rhombohedral ZrSc8N6 (space group R-3) was studied in r2SCAN meta-GGA, where its unit cell volume (hexagonal axes, 45 atoms) equals 639.9 Å³.

orthorhombic Cd2SiO4 (space group Pbam) was studied in SevenNet-l3i5 (machine-learned potential), where its unit cell volume (Z = 2) equals 158.0 Å³.

monoclinic V2GeSi3 (space group C2) was studied in DFT (PBEsol), where its unit cell volume equals 155.9 Å³, its number of formula units Z equals 2 and its volume per atom equals 12.99 Å³.

Within PET-MAD-S 1.6 (machine-learned potential), SrAgIn2Ge (space group I4mm) is found to have a unit cell volume (10 atoms) of 248.4 Å³.

Y2S2Te (space group P-3m1) was studied in DFT-LDA, where its unit cell volume equals 124.1 Å³, its number of atoms in the cell equals 5 and its volume per atom equals 24.82 Å³.

Within r2SCAN meta-GGA, hexagonal Al3Sc (space group P6_3/mmc) is found to have a unit cell volume (8 atoms) of 137.6 Å³.

monoclinic AgY6Lu5O18 (space group Cm) was studied in r2SCAN meta-GGA, where its unit cell volume equals 858.0 Å³ and its number of formula units Z equals 2.

Within r²SCAN+rVV10, monoclinic MoCuS2 (space group P2_1/c) is found to have a unit cell volume (64 atoms) of 1041 Å³ and a volume per atom of 16.27 Å³.

HgBe4Se5 (space group I-4) was studied in r²SCAN+rVV10, where its unit cell volume (Z = 2) equals 378.8 Å³ and its volume per atom equals 18.94 Å³.

monoclinic PtTiTe4 (space group P2/m) was studied in r²SCAN+D3(BJ), where its unit cell volume equals 161.1 Å³ and its number of atoms in the cell equals 6.

Within DFT (PBEsol), monoclinic Ni5S5O3 (space group Cm) is found to have a unit cell volume (26 atoms) of 332.8 Å³ and a volume per atom of 12.80 Å³.

Within BEEF-vdW, tetragonal VHf2Ge2 (space group P4/mbm) is found to have a unit cell volume of 174.2 Å³, a number of atoms in the cell of 10 and a volume per atom of 17.42 Å³.

Within r2SCAN meta-GGA, triclinic Cs2Ge2Br3Cl3 (space group P1) is found to have a unit cell volume of 376.6 Å³ and a number of formula units Z of 1.

Within r²SCAN+D4, orthorhombic TbB (space group Cmcm) is found to have a unit cell volume of 146.7 Å³ and a number of formula units Z of 4.

Within PET-MAD-S 1.6 (machine-learned potential), orthorhombic CaTiO3 (space group Pnma) is found to have a unit cell volume of 222.5 Å³, a number of atoms in the cell of 20 and a volume per atom of 11.13 Å³.

Within r²SCAN+rVV10, K2SbH (space group I4mm) is found to have a unit cell volume (8 atoms) of 287.3 Å³.

Within DFT-LDA, rhombohedral Bi4Se2S (space group R-3m) is found to have a unit cell volume (hexagonal axes, 21 atoms) of 594.4 Å³.

MgCd2Te3 (space group Pm) was studied in r2SCAN meta-GGA, where its unit cell volume (12 atoms) equals 417.3 Å³.

Within Stillinger-Weber (force field), monoclinic CdHgSeTe (space group Pm) is found to have a unit cell volume (8 atoms) of 246.3 Å³.

CuScSeTe (space group R3m) was studied in PET-OMat-S+D3(BJ) (machine-learned potential), where its unit cell volume (hexagonal axes) equals 314.4 Å³, its number of formula units Z equals 3 and its volume per atom equals 26.20 Å³.

Within r²SCAN+U+rVV10, CuFe(CO3)2 (space group P21/c) is found to have a unit cell volume of 188.8 Å³ and a number of formula units Z of 2.

Within r2SCAN meta-GGA, tetragonal Be2SrN2 (space group I4/mcm) is found to have a unit cell volume (20 atoms) of 237.0 Å³.

Within r2SCAN meta-GGA, rhombohedral Be2CuSc (space group R-3m) is found to have a unit cell volume (hexagonal axes, Z = 9) of 449.3 Å³.

tetragonal BiCu3Te4 (space group I4/mmm) was studied in DFT (PBEsol), where its unit cell volume (Z = 2) equals 374.8 Å³.

orthorhombic AuLa6Ge2 (space group Immm) was studied in r2SCAN meta-GGA, where its unit cell volume (36 atoms) equals 1118 Å³.

monoclinic InScK2O4 (space group P2/m) was studied in SevenNet-l3i5 (machine-learned potential), where its unit cell volume equals 116.9 Å³ and its number of formula units Z equals 1.

monoclinic Si6GeC2Sn3 (space group Cm) was studied in r2SCAN meta-GGA, where its unit cell volume equals 449.7 Å³ and its number of formula units Z equals 2.

Within r2SCAN meta-GGA, KZnSb (space group P63/mmc) is found to have a unit cell volume (Z = 2) of 187.1 Å³ and a volume per atom of 31.18 Å³.

Within r²SCAN+U+rVV10, FrV2Br6 (space group C2/m) is found to have a unit cell volume of 642.1 Å³ and a number of formula units Z of 2.

Within DFT-LDA, Co3PdSi4 (space group R3) is found to have a unit cell volume (hexagonal axes) of 268.2 Å³ and a number of atoms in the cell of 24.

Within DFT-LDA, CuPt-ordered GaAlAs2 (space group R3m) is found to have a unit cell volume (hexagonal axes) of 268.3 Å³ and a number of formula units Z of 3.

Within BEEF-vdW, hexagonal CuNiY (space group P-6m2) is found to have a unit cell volume of 54.25 Å³ and a number of atoms in the cell of 3.